Computed values

Compound & Symmetry & Functional & Result \\
\hline
tetragonal Sr2Ir4ZnSb3 & P-4m2 & r2SCAN meta-GGA & mean Bader basin volume (Sr) 17.8 Å³; mean Bader basin volume (Ir) 24.6 Å³; mean Bader basin volume (Zn) 13.9 Å³; mean Bader basin volume (Sb) 21.0 Å³ \\
orthorhombic NbVMn & Amm2 & r2SCAN meta-GGA & mean Bader basin volume (Nb) 16.3 Å³; mean Bader basin volume (V) 12.7 Å³; mean Bader basin volume (Mn) 14.7 Å³ \\
orthorhombic Ba5Sb2AsO & Cmc21 & r2SCAN+rVV10 & mean Bader basin volume (Ba) 29.5 Å³; mean Bader basin volume (Sb) 52.4 Å³; mean Bader basin volume (As) 44.3 Å³; mean Bader basin volume (O) 18.1 Å³ \\
orthorhombic Fe6Pd5Pt & Immm & r2SCAN meta-GGA & mean Bader basin volume (Fe) 10.9 Å³; mean Bader basin volume (Pd) 16.1 Å³; mean Bader basin volume (Pt) 18.5 Å³ \\